Task: estimate the r2SCAN meta-GGA result for monoclinic YAg3Ga3 in P21/m, #11.
Answer: energy above hull 89 meV/atom, cohesive energy 3.29 eV/atom, states at Fermi level 0.32 per eV per atom, unenhanced Sommerfeld coefficient 5.25 mJ/(mol K²) and density 7.96 g/cm³

Task: estimate the r2SCAN meta-GGA result for hexagonal BaMg3Ag2 in P6/mmm, #191.
Answer: energy above hull 6 meV/atom, cohesive energy 2.35 eV/atom, states at Fermi level 0.52 per eV per atom, unenhanced Sommerfeld coefficient 7.38 mJ/(mol K²) and density 4.62 g/cm³

Q: What does r2SCAN meta-GGA give for Zr5NbRh4 in P4/mmm?
A: The energy above hull is 56 meV/atom, the cohesive energy is 6.31 eV/atom, the states at Fermi level is 0.78 per eV per atom, the unenhanced Sommerfeld coefficient is 18.4 mJ/(mol K²) and the density is 8.79 g/cm³.

Task: estimate the r2SCAN meta-GGA result for orthorhombic La3Ir2Pd2Sn4 in Immm, #71.
Answer: energy above hull 63 meV/atom, cohesive energy 5.11 eV/atom, states at Fermi level 0.54 per eV per atom, unenhanced Sommerfeld coefficient 14.1 mJ/(mol K²), density 9.29 g/cm³ and formation energy with spin-orbit coupling -0.807 eV/atom

Task: estimate the r2SCAN meta-GGA result for Pd5Zn in Cmmm.
Answer: energy above hull 4 meV/atom, cohesive energy 3.90 eV/atom, states at Fermi level 1.00 per eV per atom, unenhanced Sommerfeld coefficient 14.10 mJ/(mol K²) and density 11.31 g/cm³

Q: What does r2SCAN+rVV10 give for orthorhombic Tl4Se2S in Cmcm, #63?
A: The energy above hull is 41 meV/atom, the cohesive energy is 2.91 eV/atom, the states at Fermi level is 0.05 per eV per atom, the unenhanced Sommerfeld coefficient is 0.77 mJ/(mol K²), the density is 7.93 g/cm³ and the formation energy with spin-orbit coupling is -0.295 eV/atom.

Q: What does r2SCAN meta-GGA give for cubic WRu2Zn in Fm-3m, #225?
A: The energy above hull is 0.0 meV/atom, the cohesive energy is 5.68 eV/atom, the states at Fermi level is 0.11 per eV per atom, the unenhanced Sommerfeld coefficient is 1.08 mJ/(mol K²), the density is 13.36 g/cm³ and the formation energy with spin-orbit coupling is -0.169 eV/atom.

Task: estimate the r2SCAN meta-GGA result for tetragonal Mn2Pt9Cu in P4/mmm, #123.
Answer: energy above hull 3 meV/atom, cohesive energy 5.51 eV/atom, states at Fermi level 0.82 per eV per atom, unenhanced Sommerfeld coefficient 23.2 mJ/(mol K²), density 18.07 g/cm³ and formation energy with spin-orbit coupling -0.366 eV/atom